With r²SCAN, we obtain for NiPtZn (Cm) a shear modulus of 69.2 GPa, a Young's modulus of 186 GPa, a Poisson ratio of 0.34, a theoretical density of 13.5 g/cm3, a bulk modulus (K) of 196 GPa and an A^U of 1.1. Calculations on monoclinic K$_3$NbO(HF$_2$)F$_5$ (#15) with r²SCAN yield a magnitude of the O quadrupole coupling constant of 3.37 MHz, a highest NQR transition frequency for O of 1.01 MHz, a principal component of the electric field gradient at the hydrogen site of 0.79 ×10²¹ V/m², an asymmetry parameter of the electric field gradient at H of 0.32, a magnitude of the H quadrupole coupling constant of 0.055 MHz and a highest NQR transition frequency for H of 0.045 MHz.